Formula	Symmetry	Case	Theory	Remark	Result
ZrSSe on MoSTe	-	-	r2SCAN+rVV10 with HSE06 band edges	unreliable, as it has next to no gap; this method failed a lab check: barrier for holes	valence band offset ΔE_v (positive if lower in ZrSSe) 1.081 eV
CuIn2Pd4Sr	R-3m, no. 166	-	r²SCAN	-	minimum Pd–Cu interatomic distance 2.50 Å; minimum Pd–In interatomic distance 2.68 Å; minimum Sr–Pd interatomic distance 3.25 Å
Ga2SiTe	I-42d, no. 122	point defect P_Si, substitution level 1/8	MACE-MPA-0 (machine-learned potential)	-	ΔE_sub -1.0 eV
Li2NpS4Tl2	C2/m, no. 12	-	HSE	-	calculated minimum direct band gap 2.44 eV
O4SnW	P2_1/c, no. 14	hole-type charge carriers	r2SCAN + SOC	-	S at carrier concentration 1e+18 cm⁻³ and T = 300 K 656 uV/K; S at carrier concentration 1e+19 cm⁻³ and T = 300 K 458 uV/K; S at carrier concentration 1e+20 cm⁻³ and T = 300 K 261 uV/K; S at carrier concentration 1e+21 cm⁻³ and T = 300 K 80 uV/K
I6KLi2Tl3	C2/m, no. 12	-	r2SCAN+rVV10	-	formation energy from the elements -1.1 eV per atom
NiZn2	P4/mmm, no. 123	-	r²SCAN	-	average Bader volume of Ni 13.2 Å³; average Bader volume of Zn 15.2 Å³
AgBTe2	Cc, no. 9	under 4 GPa pressure	PET-OMAD-S (machine-learned potential)	-	cell volume per atom 22 Å³/atom
Ca6FO5	C2/m, no. 12	-	r²SCAN	-	wavelength at the reflectance minimum 560 nm; R at the reflectance dip 0.0 %
Ir4Nb3Zn	P4/mmm, no. 123	-	r²SCAN	-	Fermi-level density of states g(E_F) in the presence of SOC 0.78 per eV per atom; atomisation energy per atom including spin-orbit effects 6.27 eV per atom
Ta2SiC	P63/mmc	-	r²SCAN	-	lowest zone-centre optic mode frequency (negative when imaginary) 86.39 1/cm
Bi2Cs4RbTl	P-6m2, no. 187	-	HSE	-	calculated SOC-corrected band gap 0.13 eV